tetragonal Zr$_{3}$CoRu$_{2}$ (P4/mmm, tetragonal)
functional: DFT (r2SCAN)
stiffness coefficient c$_{11}$: 316 GPa
stiffness coefficient c$_{12}$: 101 GPa
stiffness coefficient c$_{13}$: 103 GPa
stiffness coefficient c$_{33}$: 281 GPa
stiffness coefficient c$_{44}$: 68.2 GPa
stiffness coefficient c$_{66}$: 65.9 GPa

TiC (P-6m2), on the lattice of WC
functional: TASK
near-Fermi-level density of states (DOS, window half-width ≈ 0.2 eV): 0.162 states/eV per atom
mean Fermi speed: 3.095 10⁵ m/s